Simulation summary

## SrCuSi (P-6m2, No. 187)
r2SCAN results
percentage of solar radiation absorbed by an opaque slab: 40 %
bandwidth of hyperbolic dispersion: 0.63 eV
interband ε_2 averaged over 800–2500 nm: 15

## Ag2BrF2 (Immm)
r2SCAN results
percentage of solar radiation absorbed by an opaque slab: 58 %
light transmittance τ_v of a 10 nm layer: 88 %
bandwidth of hyperbolic dispersion: 1.78 eV
interband ε_2 averaged over 800–2500 nm: 5.1

## Sr₂ZnGe₂ (C2/m, No. 12)
r2SCAN results
percentage of solar radiation absorbed by an opaque slab: 53 %
light transmittance τ_v of a 10 nm layer: 21 %
bandwidth of hyperbolic dispersion: 0.00 eV
interband ε_2 averaged over 800–2500 nm: 11

## GaAlBi₂ (R3m, No. 160)
r2SCAN+rVV10 results
percentage of solar radiation absorbed by an opaque slab: 56 %
light transmittance τ_v of a 10 nm layer: 33 %
bandwidth of hyperbolic dispersion: 0.00 eV
interband ε_2 averaged over 800–2500 nm: 9.8